crystal; symmetry; method; conventional cell volume [Å³]; number of atoms in the cell
Rb₂OsO₂F₄; C2/m; PBEsol; 295.6; 18